First-principles data

r2SCAN gives Ti2MoRh (space group P4/mmm) a volume per atom of 15 Å³/atom.
BEEF-vdW gives Hg₃PbTe₄ (space group #215) a computed direct band gap of 0.697 eV.
r²SCAN+U predicts that La₂NiO₄ (space group #138) (at 300 K) has a κL along a of 2.8 W/(m·K), a κph ∥ b of 2.8 W/(m·K) and a lattice thermal conductivity κl in the c direction of 2.9 W/(m·K).
r²SCAN+U predicts that Mn₅O₂₄P₆Sn (space group #1) has an energy above the hull (EAH) of 42 meV/atom, a mass density of 3.61 g/cc and a heat of formation with spin-orbit effects included of -2.300 eV per atom.
PBEsol gives LN (LiNbO₃) (space group #2) a lowest zone-center optical phonon frequency (negative if imaginary) of 101.6 cm^-1, a ⟨ε∞⟩ of 4.200 and a static refractive index n(0) averaged over directions of 2.049. Experiment gives LiNbO3 (R3c) an electronic permittivity of 4.5 (single crystal, at 1060 nm, square of refractive index at 1.06 um) and a refractive index of 2.2 (average index).
r2SCAN gives C₂CrSc (space group #194) an absolute value of the nuclear quadrupole coupling constant of chromium of 20.3 MHz, a highest zero-field quadrupole resonance frequency of the Cr nuclei of 10.2 MHz, a carbon electric field gradient (Vzz) of 0.80 ×10²¹ V/m² and an asymmetry parameter of the electric field gradient at C of 0.07.
r²SCAN with spin–orbit coupling gives p-type carriers in CuDyPb (space group #186) (remark: The undoped crystal's own electrons and holes change the coefficient by 10 μV/K or more up to 10²⁰ per cm³ at 300 K, up to 10²⁰ at 600 K and up to 10²¹ at 900 K, and the second set's often at heavier doping and lower temperature too. Those values, of which some even have their sign reversed, hang on the overlap, and on giving electrons and holes the same relaxation time. r2SCAN can close a real gap. In the DFT code and without spin-orbit coupling, HSE06 gives these bands no gap) a Seebeck coefficient at 600 K and a carrier concentration of 1e+18 cm⁻³ of -27 μV/K, a Seebeck coefficient at 600 K and a carrier concentration of 1e+19 cm⁻³ of -27 μV/K, a Seebeck coefficient at 600 K and a carrier concentration of 1e+20 cm⁻³ of -26 μV/K and a Seebeck coefficient at 600 K and a carrier concentration of 1e+21 cm⁻³ of 11 μV/K.
r²SCAN with HSE06 band edges predicts that P incorporated on the Si sublattice (P_Si) in As₄Ga₂MgSi (space group #121) has a number of unpaired spins in charge state +1 of 0.00, a number of unpaired spins in charge state 0 of 1 and a number of unpaired spins in charge state -1 of 0.00.
r²SCAN shifted to the HSE06 gap gives BaBe2AsP (space group I4mm) a refractive index n (λ → ∞) of 3.17, a high-frequency relative permittivity of 10.0, an index of refraction at 589 nm of 3.22, a birefringence Δn at long wavelengths of 0.196, an optical anisotropy Δn (589 nm) of 0.335 and a direct optical absorption onset E_onset at 1 μm⁻¹ of 0.82 eV.
r²SCAN+rVV10 predicts that amorphous SiCaON (37 at.% Si, 2.4 at.% Ca, 29.1 at.% O and 31.5 at.% N) (remark: a learned potential made the glass) has an optical dielectric constant of 3.24 and a static permittivity εs of 6.99.
r²SCAN with spin–orbit coupling gives conduction-band electrons in wolframite-type scandium tantalate (space group #13) a Seebeck coefficient at 900 K and a carrier concentration of 1e+18 cm⁻³ of -861 μV/K, a Seebeck coefficient at 900 K and a carrier concentration of 1e+19 cm⁻³ of -663 μV/K, a Seebeck coefficient at 900 K and a carrier concentration of 1e+20 cm⁻³ of -465 μV/K and a Seebeck coefficient at 900 K and a carrier concentration of 1e+21 cm⁻³ of -266 μV/K.
PBEsol predicts that CN₄Si₂ (space group #41) (+1% biaxial strain in the (001) plane, other dimensions held) has a lowest zone-center optical phonon frequency (negative if imaginary) of 116.2 cm^-1, a ⟨ε∞⟩ of 3.577 and a static refractive index n(0) averaged over directions of 1.891.
r2SCAN predicts that GeSmTi (space group #139) has an absorption cross section per unit volume of a small sphere in water from 400 to 700 nm of 15 μm²/μm³ and an absorption cross section per unit volume of a small sphere in water from 700 to 1350 nm of 5.2 μm²/μm³.
r2SCAN predicts that AsPRh (space group #14) has a hole effective mass along the b axis of 0.23 m_e, a hole effective mass at 11° from [101̄] of 0.25 m_e and a hole effective mass at 12° from [101] of 0.67 m_e.
r2SCAN predicts that lithium thioantimonate (Li₃SbS₄) (space group #121) has a bandgap pressure coefficient αP of -1.6 meV/GPa, a computed band gap volume deformation potential of 0.05 eV, a computed dE_g^dir/d ln V of -0.83 eV and a bulk modulus (K) of 31.4 GPa.
r2SCAN predicts that NbO₆PuRb (space group #5) has an electron mass parallel to the a-axis of 27 m_e and an electron effective mass along b of 29 m_e.
HSE06+D3(BJ) gives Br₄C₄S₃ (space group #2) (on the lattice of C4Cl4S3) a computed direct band gap of 2.514 eV.
r²SCAN+rVV10 gives Bi₄S₇Sr (space group #8) (remark: has imaginary modes) a phonon ω_min (imaginary modes negative) of -14 cm^-1, an upper limit of the phonon spectrum of 297 cm^-1 and a highest zone-center longitudinal optical phonon frequency of 297 cm^-1.
r2SCAN predicts that FeTa₂W (space group #123) has an absorption cross section per unit volume of a small sphere in water from 400 to 700 nm of 11 μm²/μm³ and an absorption cross section per unit volume of a small sphere in water from 700 to 1350 nm of 4.9 μm²/μm³.
r2SCAN gives BiNbO4 (space group I41/a) (remark: elastically unstable) an elastic modulus c11 of 208 GPa, an elastic modulus c12 of 132 GPa, an elastic modulus c13 of 76.1 GPa, an elastic modulus c33 of 170 GPa, an elastic modulus c44 of 28.0 GPa and an elastic modulus c66 of 3.9 GPa.
r2SCAN predicts that Sc3Mn2Si3 (space group Cmcm) has a mean Bader effective charge QB of Sc of 1.51 e, a mean Bader effective charge QB of Mn of -0.04 e and a mean Bader effective charge QB of Si of -1.49 e.
r2SCAN gives IrPd2Ga8 (space group C2/m) a n(Ga 4p) per atom summed over filled states of 2.0 and a mean energy of the filled gallium 4p states measured from the Fermi level of -4.25 eV.
PBEsol predicts that Cd4Sn2S3Se3 (space group Cm) has a mass density of 6.351 g/cc, a mean nearest-neighbour distance of 2.757 angstrom, a lattice parameter a of 20.57 angstrom, a b lattice parameter of 3.990 angstrom, a cell parameter along the c axis of 6.887 angstrom and a conventional-cell β of 109.3 deg.
HSE06 predicts that silver arsenide (Ag₃As) (space group #139) has a computed bandgap of 0.0 eV.
r²SCAN+rVV10 predicts that PbRbS₄Ta (space group #11) has an energy above the hull (EAH) of 18 meV/atom, a cohesive energy per atom of 4.64 eV per atom, a mass density of 4.89 g/cc and a heat of formation with spin-orbit effects included of -1.084 eV per atom.
PET-OMAD-S (machine-learned potential) gives Nb₅Pb (space group #65) a Hill-averaged shear modulus GH of 50.43 GPa, a Young's modulus E in the Hill approximation of 136.1 GPa, a Hill-averaged Poisson ratio of 0.350, a polycrystalline longitudinal elastic wave velocity vl of 4.646 km s⁻¹, a vt (polycrystal) of 2.233 km s⁻¹ and a Debye temperature from elastic constants of 283.2 K.
r²SCAN with spin–orbit coupling predicts that conduction-band electrons in BaMo₂O₈Rb₂ (space group #166) has a Seebeck coefficient at 600 K and a carrier concentration of 1e+18 cm⁻³ of -784 μV/K, a Seebeck coefficient at 600 K and a carrier concentration of 1e+19 cm⁻³ of -586 μV/K, a Seebeck coefficient at 600 K and a carrier concentration of 1e+20 cm⁻³ of -388 μV/K and a Seebeck coefficient at 600 K and a carrier concentration of 1e+21 cm⁻³ of -193 μV/K.
HSE06 gives Fe incorporated on the Hf site (Fe_Hf) in amorphous HfSiO (atomic ratio Hf:Si:O = 16.7:16.7:66.7) (mean over sites) (remark: this method failed its lab check; a learned potential made the glass) a (+/0) level relative to the valence band maximum of 1.05 eV, a (+/0) level's depth below the conduction band minimum of 4.88 eV, a (0/-) level relative to the valence band maximum of 1.40 eV, a (0/-) level's depth below the conduction band minimum of 4.54 eV, a (-/2-) level relative to the valence band maximum of 3.72 eV and a (-/2-) level's depth below the conduction band minimum of 2.22 eV.
r2SCAN predicts that BiMg₂O₆Y (space group #146) has a volume per atom of 12 Å³/atom.
r2SCAN gives BiIn₃O₈Sr₂ (space group #160) a highest LO frequency of the IR-active modes of 595 cm^-1.
B1WC predicts that AuFRaSe (space group #129) (-0.5% biaxial strain in the (110) plane) has a computed direct band gap of 1.109 eV.
r2SCAN predicts that C₃Hf₅In₂ (space group #166) has a shear modulus of 111 GPa, a Young's modulus of 268 GPa, a Poisson's ratio of 0.20, a mass density of 11.6 g/cc, a bulk modulus (K) of 151 GPa and a universal anisotropy of 0.07.